Simulation summary

orthorhombic La2Cu3O6 [Cmm2, No. 35] / r2SCAN+U+rVV10 / maximum magnetic moment on an individual atom: 0.61 μB / saturation magnetisation μ_0M_s: 0.00 T / energy by which FM order is favored over the best competing order: -4 meV per magnetic atom
orthorhombic Ta3FeRu2 [Cmmm, No. 65] / r2SCAN (remark: the magnetic order is undecided) / maximum magnetic moment on an individual atom: 2.16 μB / saturation magnetisation μ_0M_s: 0.26 T / magnitude of the spin polarization at the Fermi level: 29 % / energy by which FM order is favored over the best competing order: 0.0 meV per magnetic atom
tetragonal La4Fe3ZnSi4 [P-42m, No. 111] / r2SCAN (remark: the magnetic order is undecided) / maximum magnetic moment on an individual atom: 2.59 μB / saturation magnetisation μ_0M_s: 0.07 T / magnitude of the spin polarization at the Fermi level: 17 % / energy by which FM order is favored over the best competing order: -73.6 meV per magnetic atom
cubic NbCoCuIn [F-43m, No. 216] / r2SCAN / maximum magnetic moment on an individual atom: 1.18 μB / saturation magnetisation μ_0M_s: 0.00 T / magnitude of the spin polarization at the Fermi level: 0.00 % / energy by which FM order is favored over the best competing order: -65 meV per magnetic atom
cubic Fe2NbSb [Fm-3m, No. 225] / r2SCAN+rVV10 / maximum magnetic moment on an individual atom: 1.77 μB / saturation magnetisation μ_0M_s: 0.00 T / magnitude of the spin polarization at the Fermi level: 0.00 % / energy by which FM order is favored over the best competing order: -31 meV per magnetic atom
triclinic CuS4O13 [P-1, No. 2] / r2SCAN+U+rVV10 (remark: the magnetic order is undecided) / maximum magnetic moment on an individual atom: 0.79 μB / saturation magnetisation μ_0M_s: 0.05 T / energy by which FM order is favored over the best competing order: 0.0 meV per magnetic atom
triclinic CeTi14Sn4TcO40 [P-1, No. 2] / r2SCAN / maximum magnetic moment on an individual atom: 1.65 μB / energy by which FM order is favored over the best competing order: -2 meV per magnetic atom
orthorhombic FeNb2O6 [Pbcn, No. 60] / r2SCAN+U (remark: the magnetic order is undecided) / maximum magnetic moment on an individual atom: 3.48 μB / saturation magnetisation μ_0M_s: 0.00 T / energy by which FM order is favored over the best competing order: 0.0 meV per magnetic atom; vs measured: ordered moment 3.87 μB (for Fe, 4.2 K)
monoclinic Sr3MnV2O8 [P2_1, No. 4] / r2SCAN+U / maximum magnetic moment on an individual atom: 3.93 μB / saturation magnetisation μ_0M_s: 0.00 T / energy by which FM order is favored over the best competing order: -9 meV per magnetic atom
monoclinic Mg2V4O9 [Cc, No. 9] / r2SCAN+U / maximum magnetic moment on an individual atom: 1.42 μB / saturation magnetisation μ_0M_s: 0.47 T / energy by which FM order is favored over the best competing order: 17 meV per magnetic atom
Mo2OBr2Cl4 [P-1] / r2SCAN+rVV10 / maximum magnetic moment on an individual atom: 0.61 μB / saturation magnetisation μ_0M_s: 0.00 T / energy by which FM order is favored over the best competing order: -75 meV per magnetic atom
NdCr19O48 [P1] / r2SCAN+U (remark: 4f moments left out) / maximum magnetic moment on an individual atom: 2.32 μB / saturation magnetisation μ_0M_s: 0.04 T / energy by which FM order is favored over the best competing order: -12 meV per magnetic atom
orthorhombic TaMoO4 [Cmmm, No. 65] / r2SCAN / maximum magnetic moment on an individual atom: 1.57 μB / saturation magnetisation μ_0M_s: 0.00 T / energy by which FM order is favored over the best competing order: -146 meV per magnetic atom
Fe2TcTl [I4/mmm] / r2SCAN (remark: the magnetic order is undecided) / maximum magnetic moment on an individual atom: 2.79 μB / saturation magnetisation μ_0M_s: 0.00 T / magnitude of the spin polarization at the Fermi level: 0.00 % / energy by which FM order is favored over the best competing order: -3 meV per magnetic atom
hexagonal Ba3NTe [P6_3/mmc, No. 194] / r2SCAN+rVV10 (remark: the magnetic order is undecided) / maximum magnetic moment on an individual atom: 0.02 μB / saturation magnetisation μ_0M_s: 0.02 T / magnitude of the spin polarization at the Fermi level: 3 %
rhombohedral Sr3Ru2O9 [R-3m, No. 166] / r2SCAN / maximum magnetic moment on an individual atom: 0.91 μB / saturation magnetisation μ_0M_s: 0.00 T / magnitude of the spin polarization at the Fermi level: 0.00 % / energy by which FM order is favored over the best competing order: -47 meV per magnetic atom
tetragonal AlW2O6 [P4_2/mnm, No. 136] / r2SCAN / maximum magnetic moment on an individual atom: 0.16 μB / saturation magnetisation μ_0M_s: 0.00 T / energy by which FM order is favored over the best competing order: -17 meV per magnetic atom
orthorhombic NdCrS3 [Pnma, No. 62] / r2SCAN (remark: 4f moments left out) / maximum magnetic moment on an individual atom: 2.71 μB / saturation magnetisation μ_0M_s: 0.00 T / energy by which FM order is favored over the best competing order: -16 meV per magnetic atom
In7V8SbO28 [C2] / r2SCAN+U (remark: the magnetic order is undecided) / maximum magnetic moment on an individual atom: 1.34 μB / saturation magnetisation μ_0M_s: 0.00 T / energy by which FM order is favored over the best competing order: -5 meV per magnetic atom
triclinic Ti2WO7 [P1, No. 1] / r2SCAN+rVV10 (remark: the magnetic order is undecided) / maximum magnetic moment on an individual atom: 0.09 μB / saturation magnetisation μ_0M_s: 0.00 T / magnitude of the spin polarization at the Fermi level: 67 % / energy by which FM order is favored over the best competing order: 2 meV per magnetic atom
Mn6Sn2CN [P4/mmm] / r2SCAN / maximum magnetic moment on an individual atom: 3.34 μB / saturation magnetisation μ_0M_s: 0.00 T / magnitude of the spin polarization at the Fermi level: 0.00 % / energy by which FM order is favored over the best competing order: -149 meV per magnetic atom
Ca2CoFe2N3 [C2/c] / r2SCAN / maximum magnetic moment on an individual atom: 2.33 μB / saturation magnetisation μ_0M_s: 0.00 T
HfNb2O5 [P-1] / r2SCAN (remark: the magnetic order is undecided) / maximum magnetic moment on an individual atom: 0.42 μB / saturation magnetisation μ_0M_s: 0.05 T / magnitude of the spin polarization at the Fermi level: 43 % / energy by which FM order is favored over the best competing order: 0.0 meV per magnetic atom
tetragonal V3Pd [P4/nmm, No. 129] / r2SCAN / maximum magnetic moment on an individual atom: 1.24 μB / saturation magnetisation μ_0M_s: 0.00 T / magnitude of the spin polarization at the Fermi level: 0.00 % / energy by which FM order is favored over the best competing order: -20 meV per magnetic atom
monoclinic Sc2VN3 [C2/m, No. 12] / r2SCAN / maximum magnetic moment on an individual atom: 1.20 μB / saturation magnetisation μ_0M_s: 0.00 T / magnitude of the spin polarization at the Fermi level: 0.00 % / energy by which FM order is favored over the best competing order: -96 meV per magnetic atom
monoclinic Na2CrF4 [P2_1/c, No. 14] / r2SCAN+U (remark: the magnetic order is undecided) / maximum magnetic moment on an individual atom: 3.09 μB / saturation magnetisation μ_0M_s: 0.53 T / energy by which FM order is favored over the best competing order: 1 meV per magnetic atom
tetragonal MoBe16Sn7Ge8As32 [P-4, No. 81] / HSEsol (remark: the magnetic order is undecided) / maximum magnetic moment on an individual atom: 1.35 μB / saturation magnetisation μ_0M_s: 0.02 T
hexagonal Fe4GeTe [P-62m, No. 189] / r2SCAN / maximum magnetic moment on an individual atom: 2.69 μB / saturation magnetisation μ_0M_s: 1.17 T / magnitude of the spin polarization at the Fermi level: 38 % / energy by which FM order is favored over the best competing order: 17 meV per magnetic atom
triclinic Na2MoO3 [P-1, No. 2] / r2SCAN+U / maximum magnetic moment on an individual atom: 1.11 μB / saturation magnetisation μ_0M_s: 0.00 T / energy by which FM order is favored over the best competing order: -16 meV per magnetic atom
tetragonal Sr4PdO5 [I4/m, No. 87] / r2SCAN / maximum magnetic moment on an individual atom: 1.12 μB / saturation magnetisation μ_0M_s: 0.00 T / energy by which FM order is favored over the best competing order: -154 meV per magnetic atom
orthorhombic Sr2MoO4 [Pccn, No. 56] / r2SCAN+U / maximum magnetic moment on an individual atom: 1.01 μB / saturation magnetisation μ_0M_s: 0.00 T / energy by which FM order is favored over the best competing order: -85 meV per magnetic atom
monoclinic Mn2WO7 [C2/m, No. 12] / r2SCAN+U+rVV10 / maximum magnetic moment on an individual atom: 2.65 μB / saturation magnetisation μ_0M_s: 0.00 T / energy by which FM order is favored over the best competing order: -5 meV per magnetic atom